DFT results

| Compound | Space group | Case | Functional | Sphere-integrated magnetisation of the outermost manganese atoms [μ_B] |
|---|---|---|---|---|
| Zn4MnTe5 (010) | Cm | top layer Zn4MnTe5, then Zn4MnTe5 | r2SCAN+rVV10 | 4.39 |